* Mn₂Fe₃V(PO₄)₆ (space group R3): r2SCAN+U bulk modulus 136 GPa
* Tl₂CrSnF₆ (space group Pmmn): r2SCAN+U absolute local spin moment on Cr including SOC 3.05 μB
* MgCd₂Se₃ (space group Imm2), holes in the valence band: r2SCAN with spin–orbit coupling thermopower at 600 K for a doping level of 1e+18 cm⁻³ 646 uV/K, thermopower at 600 K for a doping level of 1e+19 cm⁻³ 449 uV/K, thermopower at 600 K for a doping level of 1e+20 cm⁻³ 259 uV/K, thermopower at 600 K for a doping level of 1e+21 cm⁻³ 108 uV/K
* Lu₅Ge₃O (space group I4/mcm): r²SCAN computed energy band gap 0.00 eV
* Tl₂Hg₄AlBr₃Cl₆ (space group P1̄): HSEsol formation enthalpy -0.95 eV atom⁻¹
* LaNi4Zn (space group Cmmm): r²SCAN nearest-neighbour Ni–Ni distance 2.45 Å, Ni–Zn nearest-neighbor distance 2.49 Å, La–Ni nearest-neighbor distance 2.78 Å
* In₂Ga₂PNAs₂ (space group Pm): GGA-PBEsol formation enthalpy -0.16 eV atom⁻¹
* CsRhTe₂ (space group R3̄m): PET-MAD-S 1.6 (machine-learned potential) elastic modulus C44 21.39 GPa, νH 0.285, longitudinal wave velocity of the polycrystalline aggregate 3.168 km s⁻¹, S-wave velocity of the polycrystalline material 1.736 km s⁻¹, Debye temperature ΘD from the average sound velocity 183.4 K